DFT results

Within r2SCAN+rVV10, tetragonal tantalum oxide trifluoride [I4/m] is found to have a net magnetization of 0.0 μB/atom. tetragonal Ta5WRu4(1 1 0) surface [P4/mmm] (6.8 Å thick film) was studied in PBEsol, where its surface energy equals 2.6 J m⁻². YBiO3 [R3c] was studied in r2SCAN, where its formation energy from the elements equals -2.5 eV/atom. Within r2SCAN, orthorhombic LaY2Mg2 [Cmcm] is found to have a volume of 30 A^3/atom. Within r2SCAN, orthorhombic CaCo2SiP [Fmm2] is found to have a cell length a of 5.379 Å, a b of 5.382 Å, a unit-cell edge length c of 9.780 Å, a mass per unit volume of 5.090 g/cm³, a ⟨d_NN⟩ of 2.375 Å and an average distance d_avg from Co to the 4 nearest atoms of 2.235 Å. A Cl_O center in orthorhombic palladium(II) iodate [Pbca] (8c position, (x, y, z) = (0.12, 0.68, 0.61), μ_i fixed by equilibrium with the crystal's decomposition products) was studied in r2SCAN+rVV10 with HSE06 band edges, where its E_f(q = +1, E_F = E_VBM) equals 0.78 eV, its E_f(q = 0, E_F = E_VBM) equals 2.36 eV and its E_f(q = -1, E_F = E_VBM) equals 4.16 eV. Within r2SCAN + spin-orbit coupling, holes in BaBiO2(NO3) [Cm] is found to have a thermopower at 900 K for a doping level of 1e+18 cm⁻³ of 742 μV/K, a thermopower at 900 K for a doping level of 1e+19 cm⁻³ of 544 μV/K, a thermopower at 900 K for a doping level of 1e+20 cm⁻³ of 346 μV/K and a thermopower at 900 K for a doping level of 1e+21 cm⁻³ of 154 μV/K. Within vdW-DF2, orthorhombic RuCoAl2 [Cmmm] (remark: doubtful: it includes the strain energy of another functional's geometry) is found to have a formation energy from the elements of -0.6 eV/atom. Within r2SCAN+rVV10, monoclinic BaCaNi [C2/m] is found to have a Ca quadrupolar coupling magnitude of 2.50 MHz, a highest nuclear quadrupole resonance frequency of calcium of 0.505 MHz, an EFG V_zz (Ni) of 1.91 ×10²¹ V/m², an asymmetry parameter of the electric field gradient at Ni of 0.01, a Ni quadrupolar coupling magnitude of 7.47 MHz and a highest nuclear quadrupole resonance frequency of nickel of 3.73 MHz. MgZnTi2O6 [R3] was studied in r2SCAN, where its band center of the strongest IR absorption equals 534 1/cm, its integrated IR intensity (strongest peak) equals 2755 km/mol, its infrared intensity sum equals 11675 km/mol and its ω_LO,max equals 791 1/cm. Within HSE06, rhombohedral Cd4SSeTe2 [R3m] is found to have a softest optical mode frequency at q = 0 (negative if unstable) of 25.85 1/cm. hexagonal HfRhSn [P-62c] was studied in r2SCAN, where its absorptive part ε_2 of the interband dielectric function averaged from 800 to 2500 nm equals 21. Al at infinite dilution in orthorhombic Zr2Ga3 [Fdd2] was studied in r2SCAN (remark: it replaces Ga), where its enthalpy of dissolution per solute atom at saturation equals 0.01 eV and its ΔV equals 0.7 Å³ per solute atom. Within HSE06, Ge2VSe4 [R-3m] is found to have a calculated E_g of 0.0 eV. Within r2SCAN with HSE06 band edges, a N_O center in sillenite-type Bi12GeO20 (direct coordinates 0.3 0.3 0.3, Wyckoff symbol 8c) (remark: further charges may be stable) is found to have a ZPL position for electron capture by a center of charge 0 of 2.57 eV, a structural relaxation energy after a defect of charge 0 captures an electron of 1.02 eV, a mean phonon energy of the q → q − 1 electron-capture transition with q = 0 of 33 meV, a S (Huang–Rhys, lower bound) for e⁻ capture at q = 0 of 31.2, a classical ΔE_b for nonradiative electron capture at charge 0 of 0.58 eV and a luminescence band maximum for radiative capture of an electron by the defect with charge 0 of 1.54 eV. Fe5O8 [C2/m] (at 600 K) was studied in r2SCAN+U, where its cubic anharmonic force as a percentage of the harmonic force at classical thermal displacements equals 23, its Γ_4ph as a percentage of Γ_total for heat-carrying phonons equals 13 and its percent of lattice heat conduction due to interband phonon tunneling equals 22.